Formula & Space group & Method & Result \\
\hline
triclinic YbSe₄Br₆ & P1̄ & r2SCAN+rVV10 & unit cell volume 324.4 Å³; number of formula units Z 1; volume per atom 29.49 Å³ \\
InAl2GaP3As & Pm & PET-OMat-S (machine-learned potential) & unit cell volume 182.6 Å³; number of formula units Z 1 \\